RbGaTe2 (I4/mcm, tetragonal) | SevenNet-0 (machine-learned potential) | volume of the unit cell (16 atoms): 574.5 Å³
UCo4In (F-43m, cubic) | LDA | volume of the unit cell (Z = 4): 313.1 Å³ | volume per atom: 13.04 Å³
MgCd2BeSSe3 (Pm, monoclinic) | r2SCAN+SOC | volume of the unit cell: 193.3 Å³ | number of formula units Z: 1
NbBrCl (F-43m) | r²SCAN | volume of the unit cell (48 atoms): 1065 Å³
TaRh2 (Pnma, orthorhombic) | r²SCAN | volume of the unit cell: 181.3 Å³ | number of atoms in the cell: 12 | volume per atom: 15.11 Å³
SnGeC3Si7 (Cm, monoclinic) | PBEsol | volume of the unit cell (Z = 2): 363.3 Å³ | volume per atom: 15.14 Å³
Y2N (I41/amd, tetragonal) | r²SCAN | volume of the unit cell (12 atoms): 250.3 Å³ | volume per atom: 20.86 Å³
Sc4Pd5Ag (P4/mmm, tetragonal) | PBEsol | volume of the unit cell: 169.8 Å³ | number of atoms in the cell: 10
Co2Fe (I4/mcm, tetragonal) | MACE-MPA-0 (machine-learned potential) | volume of the unit cell: 141.4 Å³ | number of formula units Z: 4 | volume per atom: 11.78 Å³
SrAl2PbO6 (P4/mmm, tetragonal) | SevenNet-l3i5 (machine-learned potential) | volume of the unit cell: 112.3 Å³ | number of atoms in the cell: 10
lonsdaleite silicon | PBE | volume of the unit cell (4 atoms): 81.51 Å³
BaY3Pd (Pm-3m, cubic) | PBEsol | volume of the unit cell (5 atoms): 169.4 Å³ | volume per atom: 33.88 Å³
SnS3 (P21/m, monoclinic) | r2SCAN+rVV10 | volume of the unit cell (Z = 2): 195.2 Å³ | volume per atom: 24.40 Å³
HfMoTc2 (Fm-3m, cubic) | r²SCAN | volume of the unit cell: 255.2 Å³ | number of atoms in the cell: 16 | volume per atom: 15.95 Å³
cesium telluride (Cs2Te) (P42/mnm, tetragonal) | r²SCAN | volume of the unit cell (Z = 2): 440.3 Å³
PZT 50/50 (Pb2ZrTiO6) (Amm2, orthorhombic) | PBE | volume of the unit cell: 287.1 Å³ | number of atoms in the cell: 20 | volume per atom: 14.36 Å³
wurtzite magnesium sulfide (P63mc, hexagonal) | r²SCAN | volume of the unit cell: 91.00 Å³ | number of atoms in the cell: 4
kesterite-type Ag2ZnGeS4 | r2SCANh | volume of the unit cell: 343.5 Å³ | number of formula units Z: 2 | volume per atom: 21.47 Å³
ScCu2Si2 (I4/mmm, tetragonal) | LDA | volume of the unit cell (Z = 2): 138.3 Å³
Zn2Au2O3 (R-3m, rhombohedral) | r²SCAN | volume of the unit cell (hexagonal axes, Z = 3): 247.6 Å³
C15 ZrV2 | r²SCAN | volume of the unit cell (Z = 8): 394.8 Å³
BeZnSe2 (P3m1) | MACE-MPA-0 (machine-learned potential) | volume of the unit cell: 82.84 Å³ | number of atoms in the cell: 4 | volume per atom: 20.71 Å³
B2 NiTi (Pm-3m) | vdW-DF-cx | volume of the unit cell: 26.29 Å³ | number of atoms in the cell: 2 | volume per atom: 13.14 Å³
Mg2Rh5SiP2 (P4/mbm) | r²SCAN | volume of the unit cell: 282.6 Å³ | number of formula units Z: 2